Calculated properties

Formula & Space group & Method & Dimensionless figure of merit at 300 K, optimised over hole concentration, using the computed phonon thermal conductivity \\
\hline
MgHgSe2 & Pmn21 & derived from AMSET without the carriers' screening of phonons (r2SCAN's bands fitted to HSE06's, with spin-orbit coupling), and from the phonons' Boltzmann equation (r2SCAN+rVV10) & 0.169 \\